First-principles data

| Crystal | Space group | Theory | Volume [A^3/atom] |
|---|---|---|---|
| AlGe | P-1 | r²SCAN | 21 |